Computed values

Compound	Space group	System	Theory	Remark	Result	lab value
RbLaS2	R-3m	neutral La monovacancy, supercell size: 28 atoms	DFT (LDA)	-	net spin moment of the cell 2.995 μB; largest spin moment on one atom 0.226 μB	-
MoO2	R3m	-	r²SCAN+U+rVV10	-	rms displacement along one axis at 0 K (Mo) 0.029 Å; rms displacement along one axis at 0 K (O) 0.049 Å	-
Sc3SiTe2	C2/m	-	TASK	-	density of states within about 0.4 eV of the Fermi level 0.388 states/eV per atom	-
La4PtAg3	Pmm2	-	DFT-r2SCAN	-	states at Fermi level with spin-orbit coupling 0.86 per eV per atom	-
Ni2AuCuSn4	P-31m	-	r²SCAN+rVV10	-	density of states within about 0.4 eV of the Fermi level 0.407 states/eV per atom; energy relative to the P-3m1 order 9.399 meV/atom	-
V2OF7	Cm	-	r²SCAN+U+rVV10	-	elastic constant (C44) 1.6 GPa; elastic constant (C55) 17.4 GPa; elastic constant (C66) 1.8 GPa; elastic constant (C15) -5.6 GPa; elastic constant (C25) 0.9 GPa; elastic constant (C35) -5.1 GPa	-
monolayer PbI2 on Os(10-10)	-	-	r²SCAN+rVV10	the sheet didn't stay whole	unrelaxed work of separation 2.00 J/m²; spacing 2.65 Å; work function of the contact 5.17 eV; change of vacuum level on adding the sheet -0.217 eV	-
NpHO	R-3m	-	DFT-r2SCAN	-	sizes of spin moments (with spin-orbit coupling, Np) 3.07 μB	-
Sb2F7	P21/m	-	r²SCAN+rVV10	-	mean on site force constant (Sb) 422 N/m; mean on site force constant (F) 131 N/m	-
Cs2CuAuH6	I4/mmm	-	DFT-r2SCAN	-	hole mass (in the ab plane) 0.61 m_e; hole mass (along c) 5.2 m_e	-
spinel Ge3N4	-	Si at the N position, in equilibrium with the competing phases the host would decompose into	r²SCAN with HSE06 band edges	-	formation energy with Fermi level in mid gap 8.07 eV	-
TmTh2Pt2AgSn3	Amm2	-	r²SCAN+rVV10	-	formation energy -0.88 eV per atom	-
ScAg5	P-62m	-	DFT-r2SCAN	-	formation energy -0.10 eV per atom	-
a-Hf0.45Zr0.23Si0.18Al0.14O1.333N0.398	-	-	r²SCAN+rVV10	a learned potential made the glass; this method failed its lab check; its conductivities tend to be low	Allen-Feldman thermal conductivity (100 K) 0.367 W/(m K); Allen-Feldman thermal conductivity (150 K) 0.522 W/(m K); Allen-Feldman thermal conductivity (200 K) 0.643 W/(m K); Allen-Feldman thermal conductivity (250 K) 0.733 W/(m K); Allen-Feldman thermal conductivity (400 K) 0.885 W/(m K); Allen-Feldman thermal conductivity (500 K) 0.933 W/(m K)	-
AlRhF6	R-3	-	DFT-HSE06	-	calculated least direct gap 4.38 eV; calculated band gap with spin-orbit coupling 4.35 eV	-
Ba2BiInSe5	Cmc21	structure from r2SCAN with the rVV10 vdW correction	r²SCAN+rVV10 with independent particles and HSE06's gap, where absorption reaches 1 per μm	by direct transitions alone, 0.43 eV above the indirect gap	calculated optical gap 2.21 eV	band gap = 1.4 eV